At the PET-OMat-S (machine-learned potential) level, Ti8Mo2CuNi (I4/mmm) shows a unit cell volume of 375.4 Å³, a number of atoms in the cell of 24 and a volume per atom of 15.64 Å³.
At the r2SCAN meta-GGA level, O8Te2Zr (P2) shows a unit cell volume of 142.2 Å³ and a number of formula units Z of 1.